{"compound": "GaRhCoZr", "space_group": "F4̄3m", "method": "r2SCAN", "ω_p [eV]": 3.16, "rms Fermi velocity ⟨v_F²⟩^(1/2) [×10⁵ m/s]": 4.34, "λ × ρ_0 [×10⁻¹⁶ Ω m²]": 22.4}
{"compound": "ordered Ba₀.₂₅Ca₀.₇₅Te", "space_group": "P4/mmm", "system": "pressurized to 2 GPa", "method": "PBEsol", "lowest ω_opt(Γ) (< 0 if imaginary) [cm^-1]": 32.22}
{"compound": "ZrO₂", "space_group": "P4₂/nmc", "system": "Si replacing Zr, under the most favorable growth conditions for the defect", "method": "r²SCAN with HSE06 band edges", "defect formation energy at mid-gap [eV]": 1.69}
{"compound": "C9H8O4", "space_group": "P-1", "method": "r²SCAN+rVV10", "electron density-of-states effective mass [m0]": 8.1, "CB effective density of states at 300 K [per cm³]": 5.8e+20, "energy distance from the lowest conduction band to the next [eV]": 0.00, "effective hole mass [m0]": 15, "hole density-of-states effective mass [m0]": 15, "300 K effective density of valence-band states N_V [per cm³]": 1.4e+21}
{"compound": "I4/mmm Gd2BiO2(001) on F-43m ZnS(100)", "method": "r²SCAN+rVV10", "shortest film–substrate distance [Å]": 2.96, "interface dipole (ID) [eV]": -1.73}
{"compound": "Sn₂InMnSe₄", "space_group": "P2/m", "method": "r²SCAN+rVV10", "Mn-projected spin moment magnitude from a calculation with spin-orbit coupling [Bohr magnetons]": 4.42}
{"compound": "Ru₂Sc₃Ge₃", "space_group": "Cmcm", "method": "r2SCAN", "average Bader volume of Sc [Å^3]": 11.7, "average Bader volume of Ru [Å^3]": 21.6, "average Bader volume of Ge [Å^3]": 21.0}
{"compound": "CaPtP", "space_group": "P-6m2", "method": "r²SCAN+D3(BJ)+SOC", "density of states within about 0.2 eV of the Fermi energy [states/eV per atom]": 0.409, "average v_F [10⁵ m/s]": 6.758}